Calculated properties

r2SCAN gives La$_{2}$Ru$_{2}$Al in Cmce a (ρλ)_max (worst transport axis) of 24.7 ×10⁻¹⁶ Ω m².
r2SCAN predicts that In$_{4}$GaN$_{5}$ in Immm has a volume of 12.0 Å³ per atom.
r²SCAN+rVV10 gives Cs3CaHg2Br9 in P-3m1 a first-neighbor distance r(Hg–Br) of 2.77 Å, a first-neighbor distance r(Ca–Br) of 2.83 Å and a first-neighbor distance r(Cs–Br) of 3.93 Å.
r2SCAN gives Ca$_{2}$Pd$_{6}$GeB in R$\bar{3}$m an unscreened Drude plasma frequency ħω_p of 3.84 eV, a lowest unscreened intraband plasma energy over electric-field directions of 3.29 eV, a lowest bulk plasmon energy of 8.72 eV, a solar absorptivity of the opaque material of 42 %, a visible light transmittance of a 10 nm film of 27 % and an energy width ΔE of the hyperbolic window of 0.00 eV.
r²SCAN+rVV10 gives Ba$_{2}$Au$_{4}$BiSb$_{3}$ in P$\bar{4}$m2 an unscreened Drude plasma frequency ħω_p of 4.27 eV, a lowest unscreened intraband plasma energy over electric-field directions of 2.60 eV, a lowest bulk plasmon energy of 11.23 eV, a solar absorptivity of the opaque material of 46 %, a visible light transmittance of a 10 nm film of 27 % and an energy width ΔE of the hyperbolic window of 0.00 eV.
r2SCAN gives PtAgAu4 in Cmmm an interband imaginary permittivity ε″ at 3 eV of 9.2 and an interband imaginary permittivity ε″ at 5 eV of 4.9.
r2SCAN gives Sc$_{6}$Pd$_{5}$ in Cmmm an optical reflectivity R at 450 nm of 23 %, an optical reflectivity R at 550 nm of 48 %, an optical reflectivity R at 633 nm of 58 % and an optical reflectivity R at 650 nm of 61 %.
r²SCAN+rVV10 with HSE06 band edges predicts that Cu(111)/SrO(001) (rock salt type) has an electron barrier height of 2.35 eV.
r²SCAN + SOC gives holes in the valence band of In$_{3}$GaP$_{4}$ in P$\bar{4}$3m a maximum PF/τ at 300 K with a Seebeck coefficient of at least 100 μV/K in magnitude of 15 ×10¹⁰ W/(m K² s).
r²SCAN with HSE06 band edges predicts that interstitial F in Cs2ZrF6 in P-3m1 (in the growth that favours it most) has a formation energy with the Fermi level at midgap of -0.12 eV.
r²SCAN+rVV10 gives Mg$_{2}$In$_{2}$SeS$_{4}$ in P$\bar{3}$m1 (temperature: 300 K) a frequency at which the normalised accumulated lattice thermal conductivity reaches 50% of 61 cm⁻¹ and a frequency at which the normalised accumulated lattice thermal conductivity reaches 90% of 104 cm⁻¹.
r2SCAN predicts that LaOs$_{2}$B$_{2}$ in Fddd has a boron 2p occupation number per atom of 2.5 and a centre of gravity of the occupied B 2p states with respect to the Fermi energy of -3.54 eV.